Simulation summary

[DFT (r2SCAN)] calcium gallium germanide Ca₆GaGe₂ (space group Immm): energy above hull = 96 meV/atom, cohesive energy = 3.09 eV/atom, states at Fermi level = 0.50 per eV per atom, unenhanced Sommerfeld coefficient = 10.62 mJ/(mol K²), density = 2.87 g/cm³
[PBEsol+DMFT] ordered Zr₀.₅Ti₀.₅Te₂ (space group P2/m), pressurized to 1.5 GPa: electronic heat capacity coefficient γ = 2.625 mJ/(mol K²)
[DFT (r2SCAN)] copper germanium selenide (Cu₂GeSe₃) (space group P31m): energy above hull = 94 meV/atom, cohesive energy = 3.42 eV/atom, states at Fermi level = 0.44 per eV per atom, unenhanced Sommerfeld coefficient = 6.24 mJ/(mol K²), density = 5.54 g/cm³ [lab value: Cu2GeSe3 (tetragonal): density 5.57 g/cm³ (experimental, not X-ray)]
[DFT (r2SCAN)] nickel iridium germanide NiIrGe₂ (space group P2₁/m): energy above hull = 15 meV/atom, cohesive energy = 5.21 eV/atom, states at Fermi level = 0.21 per eV per atom, unenhanced Sommerfeld coefficient = 1.96 mJ/(mol K²), density = 11.23 g/cm³, formation energy with spin-orbit coupling = -0.313 eV/atom
[DFT (r2SCAN)] yttrium cobalt palladium germanide Y₂CoPdGe₄ (space group Amm2): energy above hull = 30 meV/atom, cohesive energy = 4.76 eV/atom, states at Fermi level = 0.38 per eV per atom, unenhanced Sommerfeld coefficient = 7.12 mJ/(mol K²), density = 7.12 g/cm³
[PBEsol+DMFT] V2Se3 (space group R-3c) (remark: not the ground state): electronic heat capacity coefficient γ = 27.025 mJ/(mol K²)
[DFT (r2SCAN)] vanadium digermanide (VGe₂) (space group P6₂22): energy above hull = 95 meV/atom, cohesive energy = 4.27 eV/atom, states at Fermi level = 0.38 per eV per atom, unenhanced Sommerfeld coefficient = 2.70 mJ/(mol K²), density = 7.52 g/cm³
[DFT (r2SCAN)] Cu₃AsSeS₃ (space group Cm): vibrational entropy (50 K) = 32.0 J/(mol K), vibrational entropy (100 K) = 92.0 J/(mol K), vibrational entropy (200 K) = 193.6 J/(mol K), vibrational entropy (298 K) = 264.8 J/(mol K), vibrational entropy (600 K) = 398.4 J/(mol K), vibrational entropy (1000 K) = 499.2 J/(mol K)
[r2SCAN+rVV10] Ba₃GaS₄Cl (space group Pnma): isochoric heat capacity (50 K) = 86.4 J/(mol K), isochoric heat capacity (100 K) = 152.1 J/(mol K), isochoric heat capacity (200 K) = 197.1 J/(mol K), isochoric heat capacity (298 K) = 210.6 J/(mol K), isochoric heat capacity (600 K) = 220.5 J/(mol K), isochoric heat capacity (1000 K) = 223.2 J/(mol K)
[r2SCAN+rVV10] C₈H₆Br₂Cl₂CuN₄ (space group P2₁/c): vibrational entropy (50 K) = 60 J/(mol K), vibrational entropy (100 K) = 145 J/(mol K), vibrational entropy (200 K) = 271 J/(mol K), vibrational entropy (298 K) = 370 J/(mol K), vibrational entropy (600 K) = 607 J/(mol K), vibrational entropy (1000 K) = 833 J/(mol K)
[DFT (r2SCAN)] intermetallic ZnGa₉Al₂ (space group P4/mmm): energy above hull = 153 meV/atom, cohesive energy = 2.70 eV/atom, states at Fermi level = 0.39 per eV per atom, unenhanced Sommerfeld coefficient = 11.0 mJ/(mol K²), density = 5.91 g/cm³
[DFT (r2SCAN)] lanthanum palladium indium germanide La₇Pd₅In₆Ge₃ (space group P-6): energy above hull = 0.0 meV/atom, cohesive energy = 4.43 eV/atom, states at Fermi level = 0.55 per eV per atom, unenhanced Sommerfeld coefficient = 27.1 mJ/(mol K²), density = 7.72 g/cm³
[r2SCAN+U+rVV10] MoO(PO₄) (space group P4/n): isochoric heat capacity (50 K) = 12.6 J/(mol K), isochoric heat capacity (100 K) = 42.0 J/(mol K), isochoric heat capacity (200 K) = 86.8 J/(mol K), isochoric heat capacity (298 K) = 112.7 J/(mol K), isochoric heat capacity (600 K) = 150.5 J/(mol K), isochoric heat capacity (1000 K) = 164.5 J/(mol K)
[DFT (r2SCAN)] copper gallium germanide Cu₆GaGe (space group P-6m2): energy above hull = 16 meV/atom, cohesive energy = 3.80 eV/atom, states at Fermi level = 0.30 per eV per atom, unenhanced Sommerfeld coefficient = 5.68 mJ/(mol K²), density = 8.87 g/cm³
[PBEsol+DMFT] scandium titanium nitride ScTiN (space group P3m1): electronic heat capacity coefficient γ = 5.880 mJ/(mol K²)
[DFT (r2SCAN)] CsSr(N₃)₃ (space group C2/c): isochoric heat capacity (50 K) = 65 J/(mol K), isochoric heat capacity (100 K) = 123 J/(mol K), isochoric heat capacity (200 K) = 168 J/(mol K), isochoric heat capacity (298 K) = 191 J/(mol K), isochoric heat capacity (600 K) = 228 J/(mol K), isochoric heat capacity (1000 K) = 250 J/(mol K)
[DFT (r2SCAN)] intermetallic LaYCuAg (space group F-43m): energy above hull = 67 meV/atom, cohesive energy = 3.89 eV/atom, states at Fermi level = 0.65 per eV per atom, unenhanced Sommerfeld coefficient = 6.12 mJ/(mol K²), density = 6.80 g/cm³
[DFT (r2SCAN)] La₂Ir₂Ge₂C (space group C2/m): energy above hull = 5 meV/atom, cohesive energy = 6.16 eV/atom, states at Fermi level = 0.59 per eV per atom, unenhanced Sommerfeld coefficient = 9.73 mJ/(mol K²), density = 9.84 g/cm³, formation energy with spin-orbit coupling = -0.799 eV/atom
[DFT (r2SCAN)] intermetallic Sc₂CoRu₃ (space group R-3m): energy above hull = 31 meV/atom, cohesive energy = 5.64 eV/atom, states at Fermi level = 0.63 per eV per atom, unenhanced Sommerfeld coefficient = 8.88 mJ/(mol K²), density = 8.05 g/cm³
[DFT (r2SCAN)] intermetallic RhPt₁₂Ga₃ (space group P4/mmm): energy above hull = 32 meV/atom, cohesive energy = 5.47 eV/atom, states at Fermi level = 0.85 per eV per atom, unenhanced Sommerfeld coefficient = 32.0 mJ/(mol K²), density = 18.4 g/cm³, formation energy with spin-orbit coupling = -0.312 eV/atom
[PBEsol+DMFT] intermetallic NiRu (space group P4/mmm): electronic heat capacity coefficient γ = 6.870 mJ/(mol K²)
[PBEsol+DMFT] intermetallic HfZrNb₂Ga₂ (space group I4mm): electronic heat capacity coefficient γ = 13.890 mJ/(mol K²)
[DFT (r2SCAN)] tungsten nickel germanide WNi₁₂Ge₃ (space group P4/mmm): energy above hull = 26 meV/atom, cohesive energy = 4.89 eV/atom, states at Fermi level = 0.58 per eV per atom, unenhanced Sommerfeld coefficient = 21.9 mJ/(mol K²), density = 10.25 g/cm³, formation energy with spin-orbit coupling = -0.174 eV/atom
[r2SCAN+rVV10] La4TcCl5 (space group C2/m): energy above hull = 34 meV/atom, cohesive energy = 4.93 eV/atom, states at Fermi level = 0.32 per eV per atom, unenhanced Sommerfeld coefficient = 7.6 mJ/(mol K²), density = 4.61 g/cm³